First-principles data

[r2SCAN+U] K2NaCoN6O12 (space group Fm-3): average K Bader charge = 0.91 e, average Na Bader charge = 0.91 e, average Co Bader charge = 1.24 e, average N Bader charge = 0.47 e, average O Bader charge = -0.57 e
[r2SCAN meta-GGA] YBiSiO5 (space group Pbca): calculated energy band gap = 4.45 eV
[r2SCAN meta-GGA] ZnInCrSe4 (space group Imma): ω_max = 273 cm^-1, maximum ωLO(Γ) = 273 cm^-1, phonon band centre = 154 cm^-1, Debye temperature from the mean lattice vibrational frequency = 294 K, maximum phonon gap width Δω_max = 0 cm^-1, zero-point energy = 28.5 meV per atom
[HSE06 with spin-orbit coupling where it matters, at 300 K] Be5Ga2N2S5 (space group R3m): conduction-band DOS effective mass from HSE06 = 0.45 m_e